Calculated properties

r2SCAN+rVV10 gives Cd₄SiAs₄ [I4₁/amd, #141] a ρ_calc of 5.99 g/cm3, a formation energy with respect to competing phases of 140 meV atom⁻¹ and an atomisation energy per atom of 2.52 eV/atom.
DFT-r2SCAN predicts that AuIn₃Sn₂S₈ [R3m, #160] has a ρ_calc of 5.20 g/cm3.
r2SCAN+rVV10 gives ScB (scandium monoboride) [R3̄m, #166] a ρ_calc of 3.38 g/cm3, a formation energy with respect to competing phases of 28 meV atom⁻¹, an atomisation energy per atom of 5.92 eV/atom and a total DOS at the Fermi energy of 0.50 per eV per atom.
r2SCAN+rVV10 gives Sr₂Ir [Fm3̄m, #225] a ρ_calc of 6.63 g/cm3, an atomisation energy per atom of 3.90 eV/atom and a total DOS at the Fermi energy of 1.012 per eV per atom.
r2SCAN+rVV10 predicts that PtTe2Cl6 [P-1] has a ρ_calc of 4.36 g/cm3, a formation energy with respect to competing phases of 47 meV atom⁻¹ and an atomisation energy per atom of 2.76 eV/atom.
r2SCAN+rVV10 gives glassy 27.5Ta₂O₅–37.6SiO₂–28.2HfO₂–6.7Al₂O₃ (mol%) (remark: a learned potential made the glass) a volumetric mass density of 5.985 g/cm3, a Young's modulus of 86.989 GPa, an average cation coordination of 5.104, an average bond length of 1.899 Å and a formation energy E_f of -3.139 eV/atom.
DFT-r2SCAN predicts that Tb₂RuGe₂ [C2/m, #12] has a ρ_calc of 9.04 g/cm3, a formation energy with respect to competing phases of 10 meV atom⁻¹ and a total DOS at the Fermi energy of 0.55 per eV per atom.
r2SCAN+rVV10 gives LaBi₃O₆ [P2/c, #13] a ρ_calc of 7.89 g/cm3, a formation energy with respect to competing phases of 46 meV atom⁻¹ and an atomisation energy per atom of 4.83 eV/atom.